Computed values

At the r2SCAN+rVV10 level, Tl2AgYCl6 in P21/c shows a field gradient Vzz (Tl) of -3.33 ×10²¹ V/m², a field gradient's asymmetry (Tl) of 0.52, a field gradient Vzz (Ag) of -1.09 ×10²¹ V/m², a field gradient's asymmetry (Ag) of 0.91, a field gradient Vzz (Y) of -0.65 ×10²¹ V/m² and a field gradient's asymmetry (Y) of 0.58. At the r2SCAN with HSE06 band edges level, Ni(Ta) in hexagonal Bi1 O19 Ta7 in P-6c2 (site 2c at 1/3 2/3 0) (remark: further charges may be stable) shows a transition level above valence band (-2/-3) of 1.51 eV and a transition level below conduction band (-2/-3) of 2.91 eV. At the r2SCAN+rVV10 level, the (210) surface of cubic antiperovskite Ba3SnO shows a surface energy of 0.8 J/m². At the r²SCAN level, trigonal As2 Cu2 Hf1 in P-3m1 shows a lowest optical phonon at the zone centre (negative if imaginary) of 85.84 cm⁻¹. At the r²SCAN level, monoclinic Ir2 La8 Pt3 in C2/m shows an elastic constant (C46) of 1.2 GPa. According to HSE06, triclinic Ce1 Hf3 O8 in P1 has a calculated band gap of 3.7 eV. At the r²SCAN level, tetragonal Ir1 Pt1 Zn2 in P4/mmm shows a states at the Fermi level of 0.24 per eV per atom. According to LDA, cubic Pt7 Sn1 in Fm-3m has an energy of formation of -0.2 eV per atom. At the r²SCAN level, CaMg3 in Fm-3m shows a states at the Fermi level per eV per atom of its element (Ca 3d) of 0.83. According to r²SCAN, tetragonal Au1 La2 Sr1 in P4mm has a plasma frequency of 2.96 eV, a rms Fermi velocity of 3.79 ×10⁵ m/s, a resistivity times mean free path of 22.8 ×10⁻¹⁶ Ω m², a lowest plasma frequency of 2.33 eV, a highest plasma frequency of 3.24 eV and a resistivity times mean free path along best axis of 19.6 ×10⁻¹⁶ Ω m². According to HSE06, monoclinic Mo1 O7 P2 in P21/c has a sizes of the largest moments within atomic spheres (Mo) of 1.11 μB. At the r²SCAN level, hexagonal As2 Mn3 Si1 Ti3 in P-62m shows a reflectance (450 nm) of 46 %, a reflectance (550 nm) of 52 %, a reflectance (633 nm) of 58 % and a reflectance (650 nm) of 57 %.